Calculated properties

Task: estimate the r2SCAN result for hexagonal InLiN [P-6m2].
Answer: cell volume 159.4 Å³ and number of formula units Z 4

Task: estimate the MS1 result for tetragonal Al$_4$Cu$_2$Ag [I4/mmm].
Answer: unit cell volume 215.3 Å³ and number of atoms in the cell 14

Task: estimate the SevenNet-0 (machine-learned potential) result for Cd2SeTe [P-6m2].
Answer: unit cell volume 107.2 Å³ and number of formula units Z 1

Q: What does SevenNet-l3i5 (machine-learned potential) give for NiSn4 [P3121]?
A: The unit cell volume is 349.3 Å³ and the number of formula units Z is 3.

Q: What does PET-MAD-S 1.6 (machine-learned potential) give for tetragonal Ca$_2$Cs$_2$SbAs [P4mm]?
A: The unit cell volume is 240.9 Å³ and the number of atoms in the cell is 6.

Task: estimate the r2SCAN+rVV10 result for tetragonal SnBaTeS [P4mm].
Answer: unit cell volume 137.9 Å³ and number of atoms in the cell 4

Task: estimate the r2SCAN result for monoclinic KGeSiH [P2$_1$/m].
Answer: unit-cell volume 166.6 Å³ and number of formula units Z 2

Q: What does PET-OMat-S (machine-learned potential) give for monoclinic CoNbTa$_2$Zr$_2$ [C2/m]?
A: The unit cell volume (12 atoms) is 225.3 Å³.

Task: estimate the PBEsol result for In4AlN5 [I-4m2].
Answer: volume of the conventional unit cell 286.9 Å³ and number of atoms in the cell 20

Q: What does PBEsol give for Ni2PdSn [Cmcm]?
A: The conventional cell volume is 217.1 Å³, the number of formula units Z is 4 and the volume per atom is 13.57 Å³.

Task: estimate the r2SCAN result for triclinic SrTh$_4$As$_6$O$_{24}$ [P1].
Answer: conventional cell volume 524.6 Å³ and number of atoms in the cell 35

Q: What does SevenNet-l3i5 (machine-learned potential) give for BaNi4O8 [R-3m]?
A: The cell volume (hexagonal axes, Z = 3) is 542.7 Å³.

Q: What does HSE06 give for monoclinic GaIn$_3$P$_2$Sb$_2$ [Cm]?
A: The unit cell volume is 457.0 Å³ and the number of formula units Z is 2.

Task: estimate the optB88-vdW result for Sn2Si4C3Ge3 [P3m1].
Answer: cell volume 209.0 Å³ and number of atoms in the cell 12

Task: estimate the r2SCAN result for orthorhombic TcLuB$_4$ [Cmmm].
Answer: unit-cell volume 239.3 Å³ and number of formula units Z 4

Q: What does PBEsol give for orthorhombic Sn$_3$GeO$_8$ [Cmmm]?
A: The volume of the unit cell is 275.0 Å³ and the number of formula units Z is 2.

Q: What does PET-OMAD-S (machine-learned potential) give for orthorhombic Al$_2$In$_2$N$_3$Sb [Pmm2]?
A: The conventional cell volume is 140.8 Å³ and the number of formula units Z is 1.

Task: estimate the PET-OMAD-S (machine-learned potential) result for orthorhombic Au$_3$Ba$_2$ [Cmcm].
Answer: conventional cell volume (Z = 4) 588.7 Å³

Q: What does r2SCAN give for RaPtH6 [R-3m]?
A: The cell volume (hexagonal axes) is 308.9 Å³ and the number of atoms in the cell is 24.

Q: What does r2SCAN give for γ-Nb$_4$N$_3$?
A: The conventional cell volume is 166.4 Å³ and the number of atoms in the cell is 14.

Task: estimate the r2SCAN+rVV10 result for monoclinic ThAc$_2$LaP$_4$ [P2/m].
Answer: volume of the conventional unit cell 227.5 Å³ and number of formula units Z 1

Task: estimate the PET-OMat-S (machine-learned potential) result for trigonal Mo$_4$CrNbN$_6$ [P3m1].
Answer: volume of the conventional unit cell (Z = 1) 119.9 Å³

Task: estimate the r2SCAN result for tetragonal Cu$_2$TlLiS$_2$ [P4/nmm].
Answer: unit cell volume (Z = 2) 215.6 Å³

Q: What does AM05 give for orthorhombic SnGeSi$_2$O$_8$ [Cmm2]?
A: The cell volume V is 226.4 Å³ and the number of formula units Z is 2.